DFT results

compound, symmetry, case, functional, remark, formation enthalpy [eV]
W3Ti5Si8, Pmm2, "neutral Ti vacancy (site 3 of 3), 32-atom cell, from the pure elements", hybrid DFT (HSE06), doubtful: it includes the strain energy of another functional's geometry, 2.83
InWO4, "Cmmm, orthorhombic", "neutral O monovacancy, site 4i at 0 0.32 0, O-rich", r²SCAN+U, -, 5.10